DFT results

barium strontium vanadium oxide (Ba2SrV2O8) (R-3m, #166) by hybrid DFT (HSE06) (remark: doubtful: the cell and its end members may not have kept one structure) -> ΔH_mix relative to Ba3V2O8 (R-3m) and Sr3V2O8 (R-3m) 13.61 meV atom⁻¹